{"formula": "Cd₃STe₂", "sg": "Cmc2₁", "xc": "r2SCAN meta-GGA", "cell volume [Å³]": 758.6, "number of atoms in the cell": 24, "volume per atom [Å³]": 31.61}
{"formula": "Sc3Zr2Si3", "sg": "P63/mcm", "xc": "r2SCAN meta-GGA", "unit cell volume (Z = 2) [Å³]": 314.4, "volume per atom [Å³]": 19.65}
{"formula": "TlInS", "sg": "C2/m", "xc": "PET-MAD-S 1.6 (machine-learned potential)", "volume of the unit cell (Z = 4) [Å³]": 337.6}
{"formula": "CsNaHfF₆", "sg": "F4̄3m", "xc": "HSE06 hybrid DFT", "unit cell volume [Å³]": 691.2, "number of atoms in the cell": 36, "volume per atom [Å³]": 19.20}
{"formula": "Ca6MoO8", "sg": "Fm-3m", "xc": "r²SCAN+rVV10", "volume of the conventional unit cell (60 atoms) [Å³]": 840.0}
{"formula": "barite-type potassium perchlorate", "xc": "r2SCAN meta-GGA", "volume of the unit cell [Å³]": 358.6, "number of atoms in the cell": 24}
{"formula": "InTaS2Se2", "sg": "P21/c", "xc": "DFT (PBEsol)", "volume of the conventional unit cell [Å³]": 253.7, "number of atoms in the cell": 12, "volume per atom [Å³]": 21.14}
{"formula": "sodium tungstate (Na₂WO₄)", "sg": "P6₃/mmc", "xc": "r²SCANh", "unit cell volume (28 atoms) [Å³]": 379.4, "volume per atom [Å³]": 13.55}